Calculated properties

formula & space group & system & experiment & theory & result \\
\hline
δ-Al3Ni2 & - & uniaxial [0001] strain of +3% & - & PBEsol & ρ0 × λ (∥ c) 19.78 10⁻¹⁶ Ω m²; uniaxial normal stress (compression negative) 7.697 GPa \\
CuCo3Ru4O12 & No. 204 & double counting: fixed, kelvin: 600 & - & PBEsol+DMFT at 600 K with a fixed double counting, paramagnetic & DMFT spectral gap in the paramagnetic state 0.0 eV; largest persistent on-site moment along one axis in the paramagnetic DMFT solution 2.3 μ_B; maximum DMFT instantaneous local moment √⟨m_z²⟩ 2.42 μ_B \\
CaRh3B2 & No. 191 & - & - & r2SCAN & crystal density 7.89 g/cm3; energy relative to the most stable decomposition products -10 meV/atom; atomization energy per atom 5.82 eV per atom; Fermi-level density of states 0.18 per eV per atom \\
Li2PbO2 & Pmn21 & no spin & - & r2SCAN & atomic volume 14 Å³ per atom \\
MoSiC2 & No. 160 & - & - & r2SCAN & ΔEf 0.2 eV per atom \\
ZrMoN2 & No. 174 & neutral zirconium monovacancy (V_Zr) (3-fold site), 36-atom simulation cell & - & r2SCAN & DOS within ~0.4 eV of EF 0.217 states/eV per atom \\
KLaCdO3 & R3m & - & - & r2SCAN & electron DOS mass 0.49 m0; electron effective mass in the lightest direction 0.36 m0; m*e along the heaviest axis 1.04 m0; energy of the next band above the CBM at the same k-point, relative to the CBM 3.37 eV; hole density-of-states effective mass 4.42 m0; hole effective mass in the lightest direction 1.58 m0 \\
wurtzite AlN & No. 186 & - & band gap 6.2 eV (2H, direct) & LDA & theoretical minimum direct energy gap 4.186 eV \\